First-principles data

r²SCAN gives Pd₂Mg₁₀Sr in No. 69 an interband ε2 (3 eV) of 5.7 and an interband ε2 (5 eV) of 2.0.